When Ca4N2S (Cmcm) is calculated with r2SCAN, the energy above hull is 17 meV/atom, the cohesive energy is 4.35 eV/atom and the density is 2.76 g/cm³. We ran r2SCAN+U on PbIn2NpCl8 (P2/m) and found that its energy above hull is 134 meV/atom and its density is 3.85 g/cm³.